Computed values

crystal & space group & theory & result \\
\hline
Rh$_{4}$NiPtAl$_{6}$ & #123 & PET-OMat-S (machine-learned potential) & conventional cell volume 161.9 Å³; number of atoms in the cell 12 \\
In$_{4}$TeSe$_{2}$S & #8 & r²SCAN+D3(BJ) & conventional cell volume 487.4 Å³; number of formula units Z 2 \\
BAl3N2As2 & P3m1 & rMS-RPBEl & conventional cell volume (8 atoms) 119.7 Å³ \\
Ni$_{2}$V$_{8}$O$_{15}$ & #15 & r²SCAN & conventional cell volume 979.0 Å³; number of atoms in the cell 100; volume per atom 9.790 Å³ \\
Mg$_{2}$CoO$_{3}$F & #62 & PBE+U & conventional cell volume 344.4 Å³; number of formula units Z 4 \\
Ag$_{5}$Cd$_{3}$ & #12 & r²SCAN+rVV10 & conventional cell volume 287.2 Å³; number of formula units Z 2 \\
InGaAlAs$_{3}$ & #20 & PBEsol & conventional cell volume 585.5 Å³; number of atoms in the cell 24 \\
ScB5P6 & P-62m & GFN1-xTB (tight binding) & conventional cell volume (12 atoms) 185.0 Å³ \\
Lu$_{2}$RuO$_{5}$ & #62 & r²SCAN & conventional cell volume 415.4 Å³; number of atoms in the cell 32 \\
Rb$_{2}$TeCl$_{4}$I$_{2}$ & #87 & r²SCAN & conventional cell volume (Z = 2) 657.3 Å³; volume per atom 36.52 Å³ \\
Pb$_{2}$BiTaO$_{6}$ & #123 & SevenNet-0 (machine-learned potential) & conventional cell volume 156.9 Å³; number of atoms in the cell 10; volume per atom 15.69 Å³ \\
In$_{2}$Al$_{3}$SbAs$_{4}$ & #8 & r²SCAN & conventional cell volume 521.7 Å³; number of formula units Z 2 \\
Ta$_{3}$Nb$_{2}$VN$_{6}$ & #174 & PET-OMAD-S (machine-learned potential) & conventional cell volume 131.0 Å³; number of atoms in the cell 12 \\
Ta$_{2}$Si & #140 & LDA & conventional cell volume (12 atoms) 185.5 Å³; volume per atom 15.46 Å³ \\
ordered Cd$_{0.8}$Zn$_{0.2}$O & #166 & PBEsol & conventional cell volume (hexagonal axes) 370.5 Å³; number of atoms in the cell 30; volume per atom 12.35 Å³ \\
cubic EuF$_{2}$ & - & HSE06+D3 & conventional cell volume (Z = 4) 195.2 Å³; volume per atom 16.27 Å³ \\